Computed values

formula & space group & theory & reflectivity (450 nm) [%] & reflectivity (550 nm) [%] & reflectivity (633 nm) [%] & reflectivity (650 nm) [%] \\
\hline
PdCu2Si & Cmcm, orthorhombic & DFT (r2SCAN) & 52 & 60 & 66 & 66 \\
ZrNi3Si2 & P6/mmm & DFT (r2SCAN) & 44 & 44 & 46 & 48 \\
Au2NiMg8 & C2/m, monoclinic & DFT (r2SCAN) & 72 & 77 & 74 & 73 \\
AgPdSrSb2 & I-4m2, tetragonal & r2SCAN+rVV10 & 47 & 43 & 44 & 44 \\
CoFeHf2 & P4/mmm, tetragonal & DFT (r2SCAN) & 50 & 48 & 45 & 44 \\
Zn5Ni6Ge & Cmmm, orthorhombic & DFT (r2SCAN) & 40 & 51 & 56 & 58 \\
CuNi2Fe2 & C2/m, monoclinic & DFT (r2SCAN) & 59 & 61 & 60 & 61 \\
BaYPt2P2 & P-3m1 & DFT (r2SCAN) & 28 & 43 & 46 & 47 \\
Zn12Cu5Sc2 & R-3m, rhombohedral & DFT (r2SCAN) & 39 & 54 & 64 & 65 \\
HfZr2In3 & Cmmm & DFT (r2SCAN) & 45 & 46 & 49 & 49 \\
Pd2CuZn3Ga3 & P-62m & DFT (r2SCAN) & 66 & 65 & 67 & 67 \\
Zn2Pd4Y3 & C2/m, monoclinic & DFT (r2SCAN) & 47 & 49 & 60 & 62 \\
Pd4Ca5 & C2/m, monoclinic & DFT (r2SCAN) & 42 & 49 & 56 & 58 \\
Al7AgSr2 & P-4m2, tetragonal & DFT (r2SCAN) & 61 & 59 & 58 & 57 \\
In5Pt2Ca & Immm, orthorhombic & DFT (r2SCAN) & 59 & 63 & 65 & 66 \\
AlY3Si3 & Cmcm, orthorhombic & DFT (r2SCAN) & 46 & 46 & 50 & 51 \\